Calculated properties

crystal, symmetry, functional, result
VWCr2, Fm-3m, r2SCAN, V 3d contribution to N(EF) in states per eV per V atom 0.46; W 5d contribution to N(EF) in states per eV per W atom 0.31; Cr 3d contribution to N(EF) in states per eV per Cr atom 0.45
MnCu5Sn2, "P4/mmm, No. 123", r2SCAN, Mn 3d contribution to N(EF) in states per eV per Mn atom 0.49; Cu 3d contribution to N(EF) in states per eV per Cu atom 0.069; Sn 5s contribution to N(EF) in states per eV per Sn atom 0.059; Sn 5p contribution to N(EF) in states per eV per Sn atom 0.30
MgCuSi2P4, "I-4, No. 82", r2SCAN, Cu 3d contribution to N(EF) in states per eV per Cu atom 0.80; Si 3p contribution to N(EF) in states per eV per Si atom 0.091; P 3p contribution to N(EF) in states per eV per P atom 0.84
PdPt5Cu4, "P4/mmm, No. 123", r2SCAN, Pd 4d contribution to N(EF) in states per eV per Pd atom 1.76; Pt 5d contribution to N(EF) in states per eV per Pt atom 1.16; Cu 3d contribution to N(EF) in states per eV per Cu atom 0.49
Sc2AuSi, Amm2, r2SCAN, Sc 3d contribution to N(EF) in states per eV per Sc atom 0.44; Au 5d contribution to N(EF) in states per eV per Au atom 0.044; Si 3p contribution to N(EF) in states per eV per Si atom 0.081
NiIrGe2, P21/m, r2SCAN, Ni 3d contribution to N(EF) in states per eV per Ni atom 0.22; Ir 5d contribution to N(EF) in states per eV per Ir atom 0.22; Ge 4s contribution to N(EF) in states per eV per Ge atom 0.025; Ge 4p contribution to N(EF) in states per eV per Ge atom 0.15
KTl2IrBr8, P2/m, r2SCAN+rVV10, Tl 6s contribution to N(EF) in states per eV per Tl atom 0.86; Tl 6p contribution to N(EF) in states per eV per Tl atom 0.011; Ir 5d contribution to N(EF) in states per eV per Ir atom 0.75; Br 4p contribution to N(EF) in states per eV per Br atom 0.44
ordered In0.5Al0.5O, "R-3m, No. 166", r2SCAN, In 5s contribution to N(EF) in states per eV per In atom 0.003; In 5p contribution to N(EF) in states per eV per In atom 0.00; Al 3p contribution to N(EF) in states per eV per Al atom 0.00; O 2p contribution to N(EF) in states per eV per O atom 0.00
Fe3Ir3Ga2, "Pmmm, No. 47", r2SCAN, Fe 3d contribution to N(EF) in states per eV per Fe atom 0.48; Ir 5d contribution to N(EF) in states per eV per Ir atom 0.37; Ga 4s contribution to N(EF) in states per eV per Ga atom 0.046; Ga 4p contribution to N(EF) in states per eV per Ga atom 0.12
Sr2AgZn, "Amm2, No. 38", r2SCAN, Sr 4d contribution to N(EF) in states per eV per Sr atom 0.75; Ag 4d contribution to N(EF) in states per eV per Ag atom 0.027; Zn 3d contribution to N(EF) in states per eV per Zn atom 0.005
YCo3Zn2, P6/mmm, r2SCAN, Y 4d contribution to N(EF) in states per eV per Y atom 0.43; Co 3d contribution to N(EF) in states per eV per Co atom 0.30; Zn 3d contribution to N(EF) in states per eV per Zn atom 0.008
BaSr2Cd4, "Immm, No. 71", r2SCAN, Ba 5d contribution to N(EF) in states per eV per Ba atom 1.42; Sr 4d contribution to N(EF) in states per eV per Sr atom 1.00; Cd 4d contribution to N(EF) in states per eV per Cd atom 0.005
Ca2Pt, "P-62m, No. 189", r2SCAN, Ca 3d contribution to N(EF) in states per eV per Ca atom 0.27; Pt 5d contribution to N(EF) in states per eV per Pt atom 0.078
TiTaMn, Imma, r2SCAN, Ti 3d contribution to N(EF) in states per eV per Ti atom 0.50; Ta 5d contribution to N(EF) in states per eV per Ta atom 0.45; Mn 3d contribution to N(EF) in states per eV per Mn atom 0.44
YFeRuGe2, "I-4m2, No. 119", r2SCAN, Y 4d contribution to N(EF) in states per eV per Y atom 0.46; Fe 3d contribution to N(EF) in states per eV per Fe atom 0.90; Ru 4d contribution to N(EF) in states per eV per Ru atom 0.66; Ge 4s contribution to N(EF) in states per eV per Ge atom 0.015; Ge 4p contribution to N(EF) in states per eV per Ge atom 0.13
titanium(III) sulfide, "P-31c, No. 163", r2SCAN, Ti 3d contribution to N(EF) in states per eV per Ti atom 1.29; S 3p contribution to N(EF) in states per eV per S atom 0.092
CaIn, "Cmmm, No. 65", r2SCAN, Ca 3d contribution to N(EF) in states per eV per Ca atom 0.28; In 5s contribution to N(EF) in states per eV per In atom 0.048; In 5p contribution to N(EF) in states per eV per In atom 0.43
Sc3AuAl3Sn2, P-62m, r2SCAN, Sc 3d contribution to N(EF) in states per eV per Sc atom 1.18; Au 5d contribution to N(EF) in states per eV per Au atom 0.22; Al 3p contribution to N(EF) in states per eV per Al atom 0.31; Sn 5s contribution to N(EF) in states per eV per Sn atom 0.036; Sn 5p contribution to N(EF) in states per eV per Sn atom 0.25
HfNb2Mo8, "C2/m, No. 12", r2SCAN, Hf 5d contribution to N(EF) in states per eV per Hf atom 0.37; Nb 4d contribution to N(EF) in states per eV per Nb atom 0.42; Mo 4d contribution to N(EF) in states per eV per Mo atom 0.40
Sc5P4O, "I4, No. 79", r2SCAN, Sc 3d contribution to N(EF) in states per eV per Sc atom 0.32; P 3p contribution to N(EF) in states per eV per P atom 0.059; O 2p contribution to N(EF) in states per eV per O atom 0.031
MgMo4Ir5, P4/mmm, r2SCAN, Mo 4d contribution to N(EF) in states per eV per Mo atom 0.59; Ir 5d contribution to N(EF) in states per eV per Ir atom 0.39
V2Mo3Cr4, "P-3m1, No. 164", r2SCAN, V 3d contribution to N(EF) in states per eV per V atom 0.61; Mo 4d contribution to N(EF) in states per eV per Mo atom 0.37; Cr 3d contribution to N(EF) in states per eV per Cr atom 0.40
Hg2In2ClF, "Pmc21, No. 26", r2SCAN+rVV10, Hg 5d contribution to N(EF) in states per eV per Hg atom 0.002; In 5s contribution to N(EF) in states per eV per In atom 0.053; In 5p contribution to N(EF) in states per eV per In atom 0.052; Cl 3p contribution to N(EF) in states per eV per Cl atom 0.029; F 2p contribution to N(EF) in states per eV per F atom 0.009
NaIrIn5, "P4/mmm, No. 123", r2SCAN, Ir 5d contribution to N(EF) in states per eV per Ir atom 0.42; In 5s contribution to N(EF) in states per eV per In atom 0.086; In 5p contribution to N(EF) in states per eV per In atom 0.30
ScZr2Ag, "Cm, No. 8", r2SCAN, Sc 3d contribution to N(EF) in states per eV per Sc atom 0.76; Zr 4d contribution to N(EF) in states per eV per Zr atom 0.94; Ag 4d contribution to N(EF) in states per eV per Ag atom 0.066
MgHf2Pd3, "P-3m1, No. 164", r2SCAN, Hf 5d contribution to N(EF) in states per eV per Hf atom 0.96; Pd 4d contribution to N(EF) in states per eV per Pd atom 0.22
Tb6FeSb2, "P-62m, No. 189", r2SCAN+rVV10, Tb 5d contribution to N(EF) in states per eV per Tb atom 0.87; Fe 3d contribution to N(EF) in states per eV per Fe atom 0.51; Sb 5s contribution to N(EF) in states per eV per Sb atom 0.012; Sb 5p contribution to N(EF) in states per eV per Sb atom 0.13
CaHf2Rh3, "P4/mmm, No. 123", r2SCAN, Ca 3d contribution to N(EF) in states per eV per Ca atom 0.30; Hf 5d contribution to N(EF) in states per eV per Hf atom 0.48; Rh 4d contribution to N(EF) in states per eV per Rh atom 0.39
Ti2FeIn, "P4/mmm, No. 123", r2SCAN, Ti 3d contribution to N(EF) in states per eV per Ti atom 0.79; Fe 3d contribution to N(EF) in states per eV per Fe atom 0.34; In 5s contribution to N(EF) in states per eV per In atom 0.018; In 5p contribution to N(EF) in states per eV per In atom 0.15
PdSb2O4, P4/ncc, r2SCAN, Pd 4d contribution to N(EF) in states per eV per Pd atom 0.53; Sb 5s contribution to N(EF) in states per eV per Sb atom 0.001; Sb 5p contribution to N(EF) in states per eV per Sb atom 0.025; O 2p contribution to N(EF) in states per eV per O atom 0.035
Mg2Zn3Ga, Cm, r2SCAN, Zn 3d contribution to N(EF) in states per eV per Zn atom 0.007; Ga 4s contribution to N(EF) in states per eV per Ga atom 0.040; Ga 4p contribution to N(EF) in states per eV per Ga atom 0.42
CaLa3Y3Se8, R-3m, r2SCAN+rVV10, Ca 3d contribution to N(EF) in states per eV per Ca atom 0.074; La 5d contribution to N(EF) in states per eV per La atom 0.53; La 4f contribution to N(EF) in states per eV per La atom 0.14; Y 4d contribution to N(EF) in states per eV per Y atom 0.45; Se 4p contribution to N(EF) in states per eV per Se atom 0.042